DFT results

FeAuZn6 (P4/mmm); r2SCAN meta-GGA; cell volume V: 112.1 Å³; number of atoms in the cell: 8; volume per atom: 14.01 Å³